Simulation summary

We ran r2SCAN+rVV10 on C20H20AsF6O4S8 (P-1) and found that its R(450 nm) is 16 %, its R(550 nm) is 11 %, its R(633 nm) is 8 % and its R(650 nm) is 7 %. We ran r2SCAN+rVV10 on BaSr2SbN (No. 123) and found that its elastic constant C11 is 102 GPa, its elastic constant C12 is 28.7 GPa, its elastic constant C13 is 17.4 GPa, its elastic constant C33 is 102 GPa, its elastic constant C44 is 30.5 GPa and its elastic constant C66 is 46.4 GPa. When ZnCoO(PO4) (No. 2) is calculated with r2SCAN+U, the E above hull is 66 meV per atom and the crystallographic density Dx is 4.51 g cm⁻³. We ran r2SCAN+U on Cu2CoGaO4 (No. 164) and found that its conduction-band effective mass is 1.60 mₑ. We ran r2SCAN+rVV10 on a PtSi (101)/CaAgP (10-10) stack (remark: this method failed a lab check: work of separation) and found that its ideal work of separation is 2.12 J m⁻². When an Au (100)/PbBr2 (100) stack, lattice match 3 is calculated with r2SCAN+rVV10 (remark: this method failed a lab check: work of separation), the ideal work of separation is 0.494 J m⁻². We ran r²SCAN on scheelite calcium tungstate and found that its frequency of the strongest IR mode is 794 cm-1, its integrated intensity of the strongest infrared absorption band is 1835 km/mol, its total IR intensity is 4108 km/mol and its highest polar LO phonon frequency is 903 cm-1. We ran optB86b-vdW on a V(Pd)[0] center (site 2 of 2) in ZrPd6Zn (No. 123) (32-atom cell) and found that its average DOS within approximately ±0.4 eV of the Fermi level is 0.595 states/eV per atom. We ran r²SCAN on MgZn2-type BaMg2 and found that its Fermi-level DOS projected onto Ba 5d orbitals (per eV per Ba atom) is 1.32. When NaMnSeS (No. 59) is calculated with r²SCAN, the net spin moment is 0.0 μB/atom. When KEu(SeO4)2 (No. 2) is calculated with HSE06, the calculated direct gap Eg^dir is 3.14 eV. We ran r2SCAN+U on CaCu(AsO4)(OH) (P212121) and found that its θCW is 5.3 K. When ScMn4Al8 (No. 139) is calculated with r²SCAN (remark: With all its spins parallel, the crystal lies 22 meV per spin above this order in r2SCAN, which is far less than in the model. So its spins don't follow the model, and none of these values can be relied on), the T_MFA is 1090 K, the θCW is -870 K, the magnon bandwidth W is 366 meV and the maximum spin-wave velocity is 130 km s⁻¹. When ScZr2N2 (No. 71) is calculated with r²SCAN, the K0 is 163 GPa. When BaMg2In2N4 (No. 84) is calculated with r²SCAN, the formation enthalpy is -0.6 eV per atom. We ran r²SCAN on ordered Mg0.5Cd0.5S0.75Te0.25 (No. 160) and found that its atomic volume is 27 Å³ per atom.